At the r²SCAN level, Ni2NbGa (P63/mmc) shows a conventional cell volume (8 atoms) of 107.0 Å³.
At the PBEsol level, CoCuMoRh (#216) (remark: not the ground state) shows a conventional cell volume (Z = 4) of 203.6 Å³.
According to r²SCAN, CoNi3 (#164) has a conventional cell volume of 126.7 Å³, a number of formula units Z of 3 and a volume per atom of 10.56 Å³.
At the rSCAN level, Au4InSr (#216) shows a conventional cell volume (Z = 4) of 513.1 Å³.